Calculated properties

Crystal  Space group  System  Functional  Result
Rb₃Ag₂Cu₂O₈  P-1, no. 2  -  DFT-r2SCAN  density 4.63 g/cm³; energy above competing phases 60 meV/atom; cohesive energy 3.34 eV/atom; states at Fermi level 0.44 per eV per atom
In₂Te₅(I)  Cc, no. 9  -  r2SCAN+rVV10  density 5.86 g/cm³; energy above competing phases -11 meV/atom; cohesive energy 2.85 eV/atom
Li₄Zn₄P₃N  P-43m, no. 215  -  DFT-PBEsol  density 3.932 g/cm³; mean distance to the nearest neighbour 2.244 Å; lattice constant a 5.510 Å; mean distance from P to its 8 nearest neighbours 2.447 Å; mean distance from N to its 8 nearest neighbours 2.231 Å
IrTeBr  Pmmn, no. 59  -  r2SCAN+D4  density 8.63 g/cm³; energy above competing phases 31 meV/atom
LaAuGa₃  I4mm, no. 107  -  DFT-r2SCAN  density 8.81 g/cm³; cohesive energy 3.90 eV/atom; states at Fermi level 0.26 per eV per atom
Fe₂Se₂Cl₁₅  P-1, no. 2  -  r2SCAN+rVV10  density 2.65 g/cm³; energy above competing phases 73 meV/atom; cohesive energy 2.54 eV/atom
Cs2AgP  Cmcm  -  DFT-PBE  density 4.64 g/cm³; energy above competing phases -102 meV/atom; cohesive energy 2.18 eV/atom
Cu₂IrO₃  C2/m, no. 12  -  DFT-r2SCAN  density 8.64 g/cm³; energy above competing phases 113 meV/atom; cohesive energy 4.52 eV/atom; states at Fermi level 0.31 per eV per atom
MgMnIrO₆  P312, no. 149  -  DFT-r2SCAN  density 6.46 g/cm³; energy above competing phases 56 meV/atom; cohesive energy 4.87 eV/atom
Ni6ZnSn  Fm-3m  -  DFT-r2SCAN  density 9.39 g/cm³; energy above competing phases 34 meV/atom; states at Fermi level 0.58 per eV per atom
FeNiSi  P6₃/mmc, no. 194  -  DFT-r2SCAN  density 7.07 g/cm³; cohesive energy 5.01 eV/atom; states at Fermi level 0.49 per eV per atom
LiNbO₂  Cm, no. 8  no spin  DFT-r2SCAN  density 5.56 g/cm³; cohesive energy 5.87 eV/atom